Computed values

compound  symmetry  case  functional  result
K2PuO2F4  C2/m  -  r2SCAN shifted to the HSE06 gap  direct-transition absorption onset at α = 1 × 10⁴ cm⁻¹ 4.02 eV; calculated absorption edge offset above Eg 0.08 eV; direct-transition absorption onset at α = 10 × 10⁴ cm⁻¹ 6.19 eV; direct absorption coefficient at 589 nm 0.00 per μm; ideal PCE at 0.5 μm absorber thickness (direct transitions only) 0.0 %
vanadium iron aluminum silicide VFe4AlSi2  R-3m, #166  R-3m ordering, 100% unlike pairs  MACE-MPA-0 (machine-learned potential)  average volume per atom 10.9 A^3/atom
rubidium gallium sulfide RbGa3S5  P2_1/c, #14  -  r2SCAN+rVV10  ΔE(VB1–VB2) 0.00 eV
SnNS  P21/c  -  r2SCAN+rVV10  average Sn Bader charge 1.07 e; average N Bader charge -0.03 e; average S Bader charge -1.04 e
titanium vanadium carbide Ti3VC3  Cmcm, #63  (001) face, Ti3VC3 termination above Ti3VC3  r²SCAN  surface energy γ 1.81 J/m²
intermetallic ScInSn  Cmcm, #63  -  r²SCAN  spectral extent of optical hyperbolicity 0.00 eV; average interband ε₂ between 800 and 2500 nm 39
hafnium iron arsenide Hf3Fe4As4  Pm, #6  -  r²SCAN  nearest-neighbour bond length d(Fe–As) 2.43 angstrom; nearest-neighbour bond length d(Hf–As) 2.61 angstrom
magnesium indium hafnium oxide MgIn2HfO6  R3, #146  -4.5% [11-20] uniaxial strain  SevenNet-l3i5 (machine-learned potential)  lowest q = 0 optical phonon frequency ν_opt (minus sign if imaginary) 114.2 1/cm
ordered Cd0.25Zn0.75Te  P-43m, #215  Al on the Zn site, at the allowed chemical potentials that minimize its formation energy  r2SCAN+rVV10 with HSE06 band edges  ΔEf(q = +1) with the Fermi energy at the VBM -0.86 eV; ΔEf(q = 0) with the Fermi energy at the VBM 1.16 eV; ΔEf(q = -1) with the Fermi energy at the VBM 3.58 eV
intermetallic Pt2AgIn  Cmmm, #65  -  r²SCAN  average volume per atom 16.8 A^3/atom
SrHCl  P4/nmm, #129  T = 300 K  r²SCAN  median phonon mean free path for heat conduction 13 nm; median group speed of heat-conducting phonon modes 2.2 km s⁻¹; median τph (heat carriers) 6.2 ps
calcium manganese beryllium arsenide Ca7Mn16BeAs16  Pm, #6  -  r²SCAN  B0 56 GPa
intermetallic LaNb2Ru3  P4/mmm, #123  -  PBEsol  lowest q = 0 optical phonon frequency ν_opt (minus sign if imaginary) 58.83 1/cm
rubidium lanthanum yttrium sulfide Rb3LaY2S6  C2/m, #12  -  HSE06  calculated bandgap energy 3.34 eV
ordered AlP0.25As0.75  P-4m2, #115  -  HSE06  calculated lowest direct band-gap energy E_dir 2.105 eV
intermetallic Hf3Co3Ga  Cmcm, #63  neutral antisite Hf on the Ga sublattice, 42-site supercell, all Δμ = 0 relative to the elemental phases  MACE-MPA-0 (machine-learned potential)  formation energy 0.98 eV